Computed values

r2SCAN+rVV10 gives cubic RbCl (110)/cubic SiC2N4 (110), coincidence cell 2 a work of separation of 0.338 J/m², a shortest distance across of 2.20 Å and an interface dipole of -1.56 eV. r2SCAN+rVV10 predicts that monoclinic Cu2GeSe3 (010)/zinc-blende AlSb (110) has a work of separation of 0.81 J/m², a shortest distance across of 2.37 Å and an interface dipole of 0.55 eV. r2SCAN+rVV10 predicts that hexagonal TaS2 (0001)/orthorhombic Hf3AlN (001), coincidence cell 3 has a work of separation of 2.39 J/m², a shortest distance across of 2.41 Å and a contact potential of 2.40 eV. r2SCAN+rVV10 predicts that Fd-3m MgAl2O4(111) on Pnma LaFeO3(110), fit 3 has a work of separation of 2.96 J/m², a shortest distance across of 1.77 Å and an interface dipole of -0.119 eV. r2SCAN+rVV10 gives bcc Nb (111)/orthorhombic Fe3C (110) a work of separation of 4.62 J/m², a shortest distance across of 2.23 Å and a contact potential of -0.69 eV. r2SCAN+rVV10 gives monoclinic Te2O5 (001)/orthorhombic Te2SO7 (110) a work of separation of 0.643 J/m², a shortest distance across of 2.06 Å and an interface dipole of -0.535 eV. r2SCAN+rVV10 predicts that cubic SrF2 (111)/cubic InP (111)A, coincidence cell 3 has a work of separation of 0.756 J/m², a shortest distance across of 2.30 Å and an interface dipole of -0.817 eV. r2SCAN+rVV10 predicts that Fm-3m ThSe(100) on 6H SiC(10-10) (remark: this method failed a lab check: work of separation) has a work of separation of 3.00 J/m². r2SCAN+rVV10 predicts that α2-Ti3Al (0001)/tetragonal Ba2TiSi2O8 (100) (remark: this method failed a lab check: work of separation) has a work of separation of 1.47 J/m². r2SCAN+rVV10 predicts that R3m InSe(0001) on P-3m1 BaMg2Bi2(0001) has a work of separation of 0.35 J/m² and a shortest distance across of 2.97 Å. r2SCAN+rVV10 predicts that fcc Cu (110)/cubic ZrO2 (110) (remark: this method failed a lab check: work of separation) has a work of separation of 1.92 J/m². r2SCAN+rVV10 predicts that tetragonal Co2B (101)/orthorhombic BaZnOS (010) (remark: this method failed a lab check: work of separation) has a work of separation of 1.34 J/m².